When orthorhombic ordered Hf<sub>2</sub>TiSi<sub>0.5</sub>Ge<sub>1.5</sub> (space group Amm2) (+1.2% uniaxial strain along [100]) is calculated with PBEsol, the volume is 17 Å³/atom.
We ran r2SCAN+rVV10 on monoclinic Cl8 Hg2 Tc1 (space group C2/m) and found that its electron mass within layers is 12 m_e, its electron density of states mass is 13 m_e, its effective density of conduction states at 300 K is 1.2e+21 per cm³, its distance to the next conduction band of its spin is 0.00 eV, its hole mass is 9.4 m_e and its hole mass within layers is 10 m_e.
When trigonal B14 C6 Mg3 N8 (space group P-3) is calculated with r2SCANh, the volume is 9 Å³/atom.
When orthorhombic Ca2 Cu1 (space group Pnma) is calculated with r2SCAN, the plasma energy (a) is 3.3 eV, the plasma energy (b) is 3.6 eV and the plasma energy (c) is 3.5 eV.